- PtNb2Se2S4 in C2/m, monoclinic, absolute temperature 300 K: r2SCAN+rVV10 median free path (heat carriers) 76 nm, median speed (heat carriers) 2.7 km/s, median lifetime (heat carriers) 33 ps
- LiNa2SbS4 in I-4, tetragonal: DFT (PBEsol) density 2.685 g/cm³, mean distance to the nearest neighbour 2.510 Å, lattice constant a 6.880 Å, mean distance from the S site to its 2 nearest neighbours 2.381 Å